DFT results

MVS gives the SnSi8C (010) surface in Cm (3.7 Å slab) a surface ionization energy of 5.5 eV.

DFT-HSE06 predicts that a (10-11) slab of icosahedral boron arsenide (B6As) (As termination above B, from the bulk band edges) has a surface ionization energy of 7.0 eV.

DFT-r2SCAN predicts that the CaSi2B2O8 (101) surface in Pnma (2 O termination above Ca, from the bulk band edges) has a surface ionization energy of 7.6 eV.

DFT-r2SCAN gives the LaKO2 (10-14) surface in R-3m a surface ionization energy of 3.7 eV.

DFT-HSE06 predicts that the V3UO10 (001) surface in P-1 (O termination above O, from the bulk band edges) has a surface ionization energy of 8.8 eV.

r2SCAN+rVV10 predicts that the (100) surface of Ag2Cd7S8 in I-4m2 has a surface ionization energy of 5.9 eV.

DFT-HSE06 predicts that the rhombohedral Sn2K2O3 (01-12) surface (K2O termination above Sn2O2, from the bulk band edges) has a surface ionization energy of 2.2 eV.

DFT-HSE06 gives the (001) surface of Sr3V2H2O5 in Immm (ending in O over Sr, from the bulk band edges) a surface ionization energy of 3.1 eV.

HSE06@PBE gives an ultrathin sheet of ordered InSe0.5S0.5 (two monolayers stacked with a 180° twist, sulfur above selenium) (remark: doubtful) an ionization energy of 6.1 eV.

WC predicts that an ultrathin sheet of GeO has an ionization energy of 5.6 eV.

r2SCAN+U gives the FeK2P2O7 (100) surface in P-421m (O termination above K, from the bulk band edges) a surface ionization energy of 5.5 eV.

DFT-r2SCAN gives the (001) surface of K3LiSi4 in Pnma (ending in 2 K over KSi, from the bulk band edges) a surface ionization energy of 2.5 eV.

r2SCAN+rVV10 predicts that the CuP15 (-111) surface in P-1 (P termination above P, CuP, P, P and 6 P, from the bulk band edges) has a surface ionization energy of 5.3 eV.

DFT-HSE06 gives the (110) surface of CoF2 in Fm-3m (ending in CoF2 over CoF2, from the bulk band edges) a surface ionization energy of 7.4 eV.

r2SCAN+U predicts that the NiNdB5O10 (10-2) surface in P21/c (O termination above Nd, from the bulk band edges) (remark: 4f levels left out) has a surface ionization energy of 6.0 eV.

DFT-HSE06 predicts that the ordered Ge0.25Si0.75 (101) surface in P-4m2 (2 Si termination above GeSi, from the bulk band edges) has a surface ionization energy of 5.1 eV.

DFT-PBEsol gives the NbAgRb2S4 (010) surface in Fddd (6.8 Å slab) a surface ionization energy of 4.8 eV.

DFT-r2SCAN gives the (01-18) surface of SrMgZr2N4 in R-3m a surface ionization energy of 3.5 eV.

DFT (LDA) gives an ultrathin sheet of Mo2S2SeTe (both in-plane lattice constants changed by +0.8%) (remark: doubtful) an ionization energy of 5.9 eV.

DFT-r2SCAN gives the (010) surface of Ag3FeF8 in P1 (ending in 2 F over 2 Ag, from the bulk band edges) a surface ionization energy of 6.7 eV.

HSEsol gives a thin film exposing the (100) face of Ca4GeS5 (around 9 Å in thickness, indices relative to the ordered structure's axes) an ionization energy of 4.6 eV.

DFT-r2SCAN predicts that the (001) surface of KNaSbOF5 in P4212 has a surface ionization energy of 7.9 eV.

r2SCAN+rVV10 gives the AgLaBaSe2S (011) surface in Cmcm (Ag termination above Se, from the bulk band edges) a surface ionization energy of 5.6 eV.

DFT-HSE06 predicts that the Y2Se2S (101) surface in Immm (YSe termination above S, from the bulk band edges) has a surface ionization energy of 4.9 eV.